DFT results

When trigonal Sn$_{2}$GeSeTe$_{2}$ in No. 156 is calculated with DFT-PBEsol, the unit-cell volume is 166.9 Å³, the number of atoms in the cell is 6 and the volume per atom is 27.82 Å³. When tetragonal Mg$_{5}$RhAu in No. 123 is calculated with DFT-r2SCAN, the unit-cell volume is 134.0 Å³ and the number of atoms in the cell is 7. When tetragonal Sr$_{2}$SeF$_{2}$ in No. 139 is calculated with PET-MAD-S 1.6+D3(BJ) (machine-learned potential), the unit-cell volume is 204.5 Å³ and the number of atoms in the cell is 10. We ran DFT-PBE on cubic ScGaO$_{3}$ in No. 221 and found that its unit-cell volume (Z = 1) is 67.20 Å³ and its volume per atom is 13.44 Å³. We ran TM on FeNiAs in P-62m (remark: doubtful) and found that its unit-cell volume is 108.5 Å³ and its number of atoms in the cell is 9. We ran r2SCAN+rVV10 on orthorhombic YbIn$_{2}$Se$_{4}$ in No. 66 and found that its unit-cell volume is 747.6 Å³ and its number of formula units Z is 4. When rhombohedral ScNbP$_{2}$ in No. 160 is calculated with optPBE-vdW, the unit-cell volume (hexagonal axes) is 210.0 Å³, the number of formula units Z is 3 and the volume per atom is 17.50 Å³. We ran MACE-MPA-0+D3(BJ) (machine-learned potential) on rhombohedral Sc$_{2}$InAlO$_{6}$ in No. 146 and found that its unit-cell volume (hexagonal axes) is 669.0 Å³ and its number of atoms in the cell is 60.